Q: What does r2SCAN+rVV10 give for CsInSn2Te6 (space group P1)?
A: The volume of the unit cell is 392.8 Å³, the number of formula units Z is 1 and the volume per atom is 39.28 Å³.